In experiments on BeSO4 (I-4), the formation enthalpy is -288.05 kcal/mol, or -2.0818 eV/atom (α, 298 K). We ran LDA on BeSO4 [I-4] and found that its formation energy is -2.17 eV per atom.

When orthorhombic MoPN [Pmn21, no. 31] is calculated with r²SCAN, the formation energy is -0.47 eV per atom.

We ran PET-OMat-S+D3(BJ) (machine-learned potential) on monoclinic InSb3Se2Te4 [Pm, no. 6] and found that its formation energy is -0.22 eV per atom.

When Mg3SbAs [P21/m] is calculated with r2SCAN+rVV10, the formation energy is -0.61 eV per atom.